[r2SCAN+rVV10] BaAl2Si2O8 [P-3]: cell volume (13 atoms) = 188.2 Å³
[r²SCAN] FeOs [Pm-3m, no. 221]: unit cell volume = 25.88 Å³, number of formula units Z = 1
[r²SCAN] Cs3Au2 [Pnma, no. 62]: cell volume (20 atoms) = 971.0 Å³, volume per atom = 48.55 Å³
[TM] Al4SnAs2Se [I-42m, no. 121]: unit cell volume (16 atoms) = 390.8 Å³
[r2SCAN+rVV10] Hg4Se3S [P-4m2, no. 115]: cell volume V = 225.0 Å³, number of formula units Z = 1
[PBEsol] Al4NPAs2 [P-4m2, no. 115]: cell volume V (8 atoms) = 146.7 Å³
[r2SCAN+rVV10] Sn2ZrSSe5 [P3m1]: unit-cell volume = 230.9 Å³, number of formula units Z = 1
[r2SCAN+rVV10] LaBiZnO4 [P2_12_12_1, no. 19]: unit cell volume = 425.0 Å³, number of formula units Z = 4
[MACE-MPA-0 (machine-learned potential)] cubic La2O3 [Ia-3, no. 206]: unit-cell volume (80 atoms) = 1481 Å³, volume per atom = 18.51 Å³
[r²SCAN] PdSiS [Pca2_1, no. 29]: conventional cell volume = 197.4 Å³, number of formula units Z = 4
[MACE-MPA-0 (machine-learned potential)] Li2CdPbO4 [P2/m]: unit cell volume (Z = 1) = 97.09 Å³, volume per atom = 12.14 Å³
[TM] FeZn2Cu [P4/mmm, no. 123]: unit-cell volume = 48.59 Å³, number of formula units Z = 1
[PET-MAD-S 1.6 (machine-learned potential)] V2WC3 [P-62c, no. 190]: cell volume V (12 atoms) = 115.4 Å³
[r²SCAN] Hg16Cd15AuO16Se16 [P1, no. 1]: cell volume V (Z = 1) = 1373 Å³
[MACE-MPA-0 (machine-learned potential)] WAu3 [P4/nmm, no. 129]: unit cell volume = 141.5 Å³, number of atoms in the cell = 8
[optB88-vdW] Sn2ZrS3Te3 [P3m1, no. 156]: unit-cell volume (9 atoms) = 255.6 Å³, volume per atom = 28.39 Å³
[r2SCAN+rVV10] CuTcCl6 [C2/m, no. 12]: unit cell volume = 361.8 Å³, number of atoms in the cell = 16
[GFN1-xTB (tight binding)] InB7P8 [Pmm2, no. 25]: unit-cell volume = 272.0 Å³, number of formula units Z = 1
[r²SCAN] Cs2CdTe2 [Ibam, no. 72]: unit-cell volume (Z = 4) = 930.1 Å³
[r²SCAN] Zr4InGaC2 [P-6m2, no. 187]: cell volume V (8 atoms) = 141.6 Å³, volume per atom = 17.70 Å³
[HSE06] InAt [Fm-3m, no. 225]: cell volume V (Z = 4) = 362.2 Å³
[LDA] HfTaGa [P4/nmm, no. 129]: unit cell volume (6 atoms) = 106.1 Å³, volume per atom = 17.68 Å³
[r²SCAN] Dy2Fe2Te [P6_3/mmc, no. 194]: volume of the unit cell (Z = 2) = 220.6 Å³
[r²SCAN] ScV2B6 [R-3m, no. 166]: cell volume (hexagonal axes, Z = 3) = 227.1 Å³
[r²SCAN] RbIrNbO6 [Cm]: cell volume = 550.4 Å³, number of atoms in the cell = 36
[PET-OMAD-S (machine-learned potential)] InGaZnO4 [R3m, no. 160]: cell volume (hexagonal axes, Z = 3) = 245.6 Å³
[r2SCAN+rVV10] RbMn4As3 [P4/mmm]: cell volume (8 atoms) = 177.6 Å³, volume per atom = 22.20 Å³
[r2SCAN+rVV10] LiCu2NbS4 [P-42m, no. 111]: conventional cell volume (Z = 1) = 161.8 Å³, volume per atom = 20.22 Å³
[MACE-MPA-0+D3(BJ) (machine-learned potential)] monoclinic HfO2: unit cell volume (12 atoms) = 138.8 Å³
[LDA] ScCu2Al3 [P6/mmm, no. 191]: conventional cell volume = 89.84 Å³, number of formula units Z = 1, volume per atom = 14.97 Å³
[r²SCAN] MgFe2O4 [P2/c, no. 13]: cell volume V = 290.9 Å³, number of atoms in the cell = 28
[MACE-MPA-0 (machine-learned potential)] TaO [R-3m, no. 166]: volume of the unit cell (hexagonal axes, Z = 3) = 69.04 Å³, volume per atom = 11.51 Å³